First-principles data

crystal & symmetry & system & theory & remark & result \\
\hline
MoLiP₂ & No. 166 & - & r²SCAN+rVV10 & - & net magnetic moment μ 0.00 μ_B/atom \\
WSTe & R3m & +1.5% shear strain between [0001] and [1-100] & PBE+D3(BJ) & - & elastic strain energy 0.444 meV atom⁻¹; σ_shear 0.478 GPa \\
ThCoI₆ & No. 163 & - & r²SCAN+U & - & density 5.07 g/cm^3; energy relative to competing phases 17 meV atom⁻¹ \\
Mn3FeAs2 & P-4m2 & - & r2SCAN meta-GGA & - & density 6.80 g/cm^3; atomisation energy per atom 3.70 eV/atom; total DOS at the Fermi energy 0.30 per eV per atom \\
vanadium(II) bromide (VBr₂) & No. 58 & - & r²SCAN+U & - & net magnetic moment μ 1.00 μ_B/atom \\
Au₂CuMg & No. 225 & - & r2SCAN meta-GGA & - & net magnetic moment μ 0.00 μ_B/atom \\
bcc calcium & - & - & DFT (PBE) & doubtful: it includes the strain energy of another functional's geometry & E − E_fcc 16.83 meV atom⁻¹ \\
AlBiO₄ & No. 109 & - & r2SCAN meta-GGA & - & mean atomic volume 11.2 Å3/atom \\